Simulation summary

formula & symmetry & theory & bulk resistivity times mean free path along the axis where the product is largest [×10⁻¹⁶ Ω m²] \\
\hline
ordered Zr$_{0.5}$Ti$_{0.5}$In$_{0.5}$Al$_{0.5}$ & #99 & DFT-r2SCAN & 39.7 \\